DFT results

With HSE06, we obtain for a (100) film of BaFeSi3 (about 8 Å thick (on the ordered crystal's own axes), with Co for the outermost Fe) a calculated bandgap of 0.00 eV.
With r2SCAN+SOC, we obtain for GaMg4Ba5 in P4/mmm, no. 123 a calculated bandgap of 0.00 eV.
Calculations on GaTlO2 in Ima2, no. 46 with HSE06 yield a calculated bandgap of 3.26 eV.
With HSE06, we obtain for Sn2Mg3O7 in Cmc21, no. 36 a calculated bandgap of 4.24 eV.
With optPBE-vdW, we obtain for IrSi in P21/c, no. 14 a calculated bandgap of 0.00 eV.
With HSE06, we obtain for Mg6MnAs2 in P-62m (P-62m order with 42% unlike pairs) (remark: not the ground state) a calculated bandgap of 0.00 eV.
Calculations on AlKH2 in Cmcm, no. 63 with GW (G0W0@HSE06) yield a calculated bandgap of 2.65 eV.
With r²SCAN, we obtain for CuZn2Al in Pmmn a calculated bandgap of 0.00 eV.
Calculations on GdCsSe2 in R-3m, no. 166 with r2SCAN+rVV10 yield a calculated bandgap of 2.16 eV.
Calculations on CrVO4-type VInO4 with evGW@r2SCAN yield a calculated bandgap of 6.26 eV.
With r²SCAN, we obtain for Os2Y2Ge2B in C2/m, no. 12 a calculated bandgap of 0.00 eV.
With GGA-PBEsol, we obtain for B3N2Sb in P-4m2, no. 115 a calculated bandgap of 0.00 eV.